Crystal  Symmetry  System  Functional  Remark  Result
Mg2ZnSSeTe  No. 5  -  r²SCAN  doubtful  directional harmonic mean hole mass ⟨1/m_h*⟩⁻¹ 0.664 m_0
Li2InCl3  Immm  -  GGA-PBEsol  -  directional harmonic mean hole mass ⟨1/m_h*⟩⁻¹ 0.670 m_0; arithmetic mean of the Voigt and Reuss shear moduli 12.39 GPa; polycrystalline Young's modulus (Hill) 32.58 GPa; Poisson's ratio (Voigt–Reuss–Hill average) 0.315; longitudinal sound speed in the polycrystalline material 3.898 km s⁻¹
SnGeS2Se2  No. 1  -  BEEF-vdW  doubtful  directional harmonic mean hole mass ⟨1/m_h*⟩⁻¹ 0.632 m_0
rubidium gold fluoride (RbAuF6)  No. 148  -  r²SCAN+D3(BJ)-ATM  -  directional harmonic mean hole mass ⟨1/m_h*⟩⁻¹ 4.525 m_0
C9H7N5  No. 2  3 GPa  r²SCAN+D3(BJ)  doubtful: the cell isn't fully relaxed  directional harmonic mean hole mass ⟨1/m_h*⟩⁻¹ 2.894 m_0
antimony trioxide (Sb2O3)  No. 186  -  r²SCAN  -  directional harmonic mean hole mass ⟨1/m_h*⟩⁻¹ 0.911 m_0
dry ice (carbon dioxide)  -  2 GPa  r²SCAN+D3(BJ)  doubtful: two programs disagree under rVV10  directional harmonic mean hole mass ⟨1/m_h*⟩⁻¹ 3.653 m_0
paraelectric barium aluminate  -  -  mBJ  doubtful  directional harmonic mean hole mass ⟨1/m_h*⟩⁻¹ 3.785 m_0
BeSe  P63/mmc  -  HLE16  -  directional harmonic mean hole mass ⟨1/m_h*⟩⁻¹ 0.418 m_0
CuMgZnAlTe4  No. 82  -  r²SCAN+D4  -  directional harmonic mean hole mass ⟨1/m_h*⟩⁻¹ 0.410 m_0; maximum phonon frequency at Γ (simulation cell) 305.1 1/cm
MgSc2O4  Cmce  on the lattice of MgLu2O4  mBJ  doubtful  directional harmonic mean hole mass ⟨1/m_h*⟩⁻¹ 1.605 m_0
C18H8N4O2  C2/m  +2% uniaxial strain along [100], other dimensions held  HSE06+D3(BJ)  doubtful  directional harmonic mean hole mass ⟨1/m_h*⟩⁻¹ 2.516 m_0